CsGdZnTe3 (Cmcm) by r²SCAN+rVV10 => constant-volume heat capacity (Cv, 50 K) 85.8 J/(mol K), constant-volume heat capacity (Cv, 100 K) 126.0 J/(mol K), constant-volume heat capacity (Cv, 200 K) 142.8 J/(mol K), constant-volume heat capacity (Cv, 298 K) 146.4 J/(mol K), constant-volume heat capacity (Cv, 600 K) 148.8 J/(mol K), constant-volume heat capacity (Cv, 1000 K) 149.4 J/(mol K)
Ga2Te5 (Cmc21) by r²SCAN+rVV10 => constant-volume heat capacity (Cv, 50 K) 86.1 J/(mol K), constant-volume heat capacity (Cv, 100 K) 136.5 J/(mol K), constant-volume heat capacity (Cv, 200 K) 163.1 J/(mol K), constant-volume heat capacity (Cv, 298 K) 169.4 J/(mol K), constant-volume heat capacity (Cv, 600 K) 172.9 J/(mol K), constant-volume heat capacity (Cv, 1000 K) 174.3 J/(mol K)
CuScOSe (P4/nmm) by r²SCAN => constant-volume heat capacity (Cv, 50 K) 26.4 J/(mol K), constant-volume heat capacity (Cv, 100 K) 52.8 J/(mol K), constant-volume heat capacity (Cv, 200 K) 77.2 J/(mol K), constant-volume heat capacity (Cv, 298 K) 87.2 J/(mol K), constant-volume heat capacity (Cv, 600 K) 96.0 J/(mol K), constant-volume heat capacity (Cv, 1000 K) 98.4 J/(mol K)
RuO(SO$_4$) (C2/c) by r²SCAN => constant-volume heat capacity (Cv, 50 K) 15.4 J/(mol K), constant-volume heat capacity (Cv, 100 K) 42.0 J/(mol K), constant-volume heat capacity (Cv, 200 K) 84.7 J/(mol K), constant-volume heat capacity (Cv, 298 K) 112.0 J/(mol K), constant-volume heat capacity (Cv, 600 K) 150.5 J/(mol K), constant-volume heat capacity (Cv, 1000 K) 164.5 J/(mol K)
MoAl$_3$ (C2/m) by r²SCAN => constant-volume heat capacity (Cv, 50 K) 8.0 J/(mol K), constant-volume heat capacity (Cv, 100 K) 36.0 J/(mol K), constant-volume heat capacity (Cv, 200 K) 72.8 J/(mol K), constant-volume heat capacity (Cv, 298 K) 86.0 J/(mol K), constant-volume heat capacity (Cv, 600 K) 96.0 J/(mol K), constant-volume heat capacity (Cv, 1000 K) 98.4 J/(mol K)
BaSrTi$_2$N$_4$ (P4mm) by r²SCAN => constant-volume heat capacity (Cv, 50 K) 30.4 J/(mol K), constant-volume heat capacity (Cv, 100 K) 72.0 J/(mol K), constant-volume heat capacity (Cv, 200 K) 127.2 J/(mol K), constant-volume heat capacity (Cv, 298 K) 156.0 J/(mol K), constant-volume heat capacity (Cv, 600 K) 185.6 J/(mol K), constant-volume heat capacity (Cv, 1000 K) 194.4 J/(mol K)
Ba3Ca3As4P2 (P-62m) by r²SCAN+rVV10 => constant-volume heat capacity (Cv, 50 K) 114 J/(mol K), constant-volume heat capacity (Cv, 100 K) 212 J/(mol K), constant-volume heat capacity (Cv, 200 K) 271 J/(mol K), constant-volume heat capacity (Cv, 298 K) 286 J/(mol K), constant-volume heat capacity (Cv, 600 K) 296 J/(mol K), constant-volume heat capacity (Cv, 1000 K) 298 J/(mol K)
PaPt$_5$ (F$\bar{4}$3m) by r²SCAN => constant-volume heat capacity (Cv, 50 K) 79.8 J/(mol K), constant-volume heat capacity (Cv, 100 K) 120.0 J/(mol K), constant-volume heat capacity (Cv, 200 K) 140.4 J/(mol K), constant-volume heat capacity (Cv, 298 K) 145.2 J/(mol K), constant-volume heat capacity (Cv, 600 K) 148.8 J/(mol K), constant-volume heat capacity (Cv, 1000 K) 149.4 J/(mol K)
IrTe$_6$I$_3$ (R$\bar{3}$c) by r²SCAN+rVV10 => constant-volume heat capacity (Cv, 50 K) 129 J/(mol K), constant-volume heat capacity (Cv, 100 K) 203 J/(mol K), constant-volume heat capacity (Cv, 200 K) 236 J/(mol K), constant-volume heat capacity (Cv, 298 K) 243 J/(mol K), constant-volume heat capacity (Cv, 600 K) 248 J/(mol K), constant-volume heat capacity (Cv, 1000 K) 249 J/(mol K)
LiFe$_2$F$_6$ (P4$_2$nm) by r²SCAN+U => constant-volume heat capacity (Cv, 50 K) 27.9 J/(mol K), constant-volume heat capacity (Cv, 100 K) 84.6 J/(mol K), constant-volume heat capacity (Cv, 200 K) 157.5 J/(mol K), constant-volume heat capacity (Cv, 298 K) 188.1 J/(mol K), constant-volume heat capacity (Cv, 600 K) 214.2 J/(mol K), constant-volume heat capacity (Cv, 1000 K) 220.5 J/(mol K)
Cs$_3$TaS$_4$ (Pnma) by r²SCAN+rVV10 => constant-volume heat capacity (Cv, 50 K) 100.0 J/(mol K), constant-volume heat capacity (Cv, 100 K) 143.2 J/(mol K), constant-volume heat capacity (Cv, 200 K) 174.4 J/(mol K), constant-volume heat capacity (Cv, 298 K) 186.4 J/(mol K), constant-volume heat capacity (Cv, 600 K) 196.0 J/(mol K), constant-volume heat capacity (Cv, 1000 K) 198.4 J/(mol K)
LaScTeO6 (P-31c) by r²SCAN => constant-volume heat capacity (Cv, 50 K) 28.8 J/(mol K), constant-volume heat capacity (Cv, 100 K) 68.4 J/(mol K), constant-volume heat capacity (Cv, 200 K) 132.3 J/(mol K), constant-volume heat capacity (Cv, 298 K) 169.2 J/(mol K), constant-volume heat capacity (Cv, 600 K) 207.0 J/(mol K), constant-volume heat capacity (Cv, 1000 K) 217.8 J/(mol K)